Calculated properties

Sc$_2$S$_2$Se (space group Immm), +1% uniaxial deformation along [001] | DFT-HSE06 | calculated band gap 2.15 eV